Calculated properties

Gd4Si2O7S3 (I41/amd), 155Gd Mössbauer spectrum / r2SCAN / average Mössbauer isomer shift (IS) referenced to a source in a matrix of SmPd3 0.59 mm/s